DFT results

Within r2SCAN+rVV10, InBiO4 [Cmmm] is found to have a density of 8.11 g/cm³, an energy above competing phases of 22 meV/atom, a cohesive energy of 4.13 eV/atom and a states at Fermi level of 0.01 per eV per atom.
Within r2SCAN meta-GGA, CaAg2Au4Ge [R-3m] (remark: elastically unstable) is found to have a density of 12.3 g/cm³.